First-principles data

Q: What does PBEsol+D3 give for Mg2SiSe4 in I-42m (remark: doubtful: it relaxed to a cell whose proportions differ from the given one's by over 8%)?
A: The cell volume is 356.4 Å³, the number of formula units Z is 2 and the volume per atom is 25.46 Å³.

Task: estimate the r2SCAN+rVV10 result for Cu14Tl5Se10 in C2/m.
Answer: unit cell volume (58 atoms) 1130 Å³

Q: What does r²SCAN give for Hf2CSe MAX phase?
A: The volume of the conventional unit cell is 126.8 Å³ and the number of formula units Z is 2.

Q: What does HSE give for Al3Cu4W in I4/mmm?
A: The volume of the unit cell is 213.6 Å³ and the number of atoms in the cell is 16.

Task: estimate the r²SCAN result for FeRuPtAu5 in Pmm2.
Answer: volume of the unit cell 130.2 Å³ and number of formula units Z 1

Q: What does r2SCAN+rVV10 give for ScSiS3 in R-3?
A: The conventional cell volume (hexagonal axes, Z = 6) is 634.5 Å³ and the volume per atom is 21.15 Å³.

Task: estimate the r²SCAN result for Sn2Rh3RuFe2 in Pn-3m.
Answer: unit cell volume (Z = 2) 239.0 Å³

Q: What does r2SCAN+U give for NiAlAtO6 in P42nm?
A: The conventional cell volume is 193.3 Å³, the number of formula units Z is 2 and the volume per atom is 10.74 Å³.

Q: What does PET-OMAD-S (machine-learned potential) give for AlZn2Y in Cmcm?
A: The unit-cell volume (Z = 4) is 288.9 Å³.

Task: estimate the rigid-ion Morse (force field) result for TiZrBa2O6 in Fm-3m.
Answer: unit-cell volume 548.4 Å³ and number of atoms in the cell 40

Task: estimate the r2SCAN+D3(BJ) result for Bi2S2ICl in Pmn21.
Answer: cell volume V 340.0 Å³ and number of formula units Z 2

Q: What does r²SCAN give for MoBiO4 in P-1?
A: The conventional cell volume (Z = 2) is 160.9 Å³.

Q: What does r²SCAN give for MnFeCoGe in F-43m?
A: The unit cell volume (Z = 4) is 194.1 Å³ and the volume per atom is 12.13 Å³.

Q: What does r²SCAN give for Rb2Mg2SbBi in P4mm?
A: The volume of the conventional unit cell is 210.2 Å³, the number of formula units Z is 1 and the volume per atom is 35.03 Å³.

Task: estimate the r²SCAN result for AlGa2In4AsSb6 in Cm.
Answer: volume of the unit cell 879.2 Å³, number of formula units Z 2 and volume per atom 31.40 Å³

Q: What does HSE give for Y3Sb5O12 in I-43m?
A: The volume of the conventional unit cell (80 atoms) is 1253 Å³ and the volume per atom is 15.66 Å³.

Task: estimate the mBEEF result for Ca2SrAs2 in P-3m1.
Answer: unit cell volume (Z = 1) 155.8 Å³ and volume per atom 31.15 Å³

Task: estimate the r2SCAN+SOC result for W5Mo2 in R-3m.
Answer: cell volume (hexagonal axes) 332.6 Å³ and number of formula units Z 3

Task: estimate the r²SCAN result for BiCo2Ti in Fm-3m (remark: doubtful).
Answer: cell volume 240.8 Å³, number of atoms in the cell 16 and volume per atom 15.05 Å³

Q: What does GGA-PBEsol give for AuZn2Ga in P4/mmm?
A: The conventional cell volume (4 atoms) is 62.44 Å³.

Q: What does r2SCAN+U give for GeVO5P in P-1?
A: The unit cell volume is 199.5 Å³, the number of formula units Z is 2 and the volume per atom is 12.47 Å³.

Task: estimate the r²SCAN result for SnCu3 in P63/mmc.
Answer: cell volume V 112.8 Å³ and number of formula units Z 2

Q: What does SevenNet-0 (machine-learned potential) give for CuIr in P-3m1?
A: The unit cell volume is 53.97 Å³, the number of formula units Z is 2 and the volume per atom is 13.49 Å³.

Task: estimate the GGA-PBEsol result for Ag2AuIn in Fm-3m.
Answer: cell volume 285.5 Å³, number of formula units Z 4 and volume per atom 17.84 Å³